First-principles data

GaN (gallium nitride), C_N-Li_Ga; r2SCAN meta-GGA (remark: C_N–Li_Ga(+5) can rearrange into a lower defect; C_N–Li_Ga(+5) may not be converged; C_N–Li_Ga can rearrange into a lower defect); metastable transition level above valence band (+5/+4): -0.46 eV
o-HfO₂ (Pca2₁, no. 29), Ta_Hf-Hᵢ; HSE06 hybrid DFT; metastable transition level above valence band (+2/+1): 4.43 eV; metastable transition level below conduction band (+2/+1): 1.65 eV; metastable transition level above valence band (+1/0): 3.08 eV; metastable transition level below conduction band (+1/0): 3.00 eV; metastable transition level above valence band (-3/-4): 5.66 eV; metastable transition level below conduction band (-3/-4): 0.42 eV